Within r2SCAN+U, quasi-harmonic to first order, at constant pressure, with the electrons' part, if any, trigonal barium nickel tantalate (Ba3NiTa2O9) (P$\bar{3}$m1, #164) is found to have a constant-pressure heat capacity C$_p$ at 300 K calculated with r2SCAN+U of 309 J/(mol K).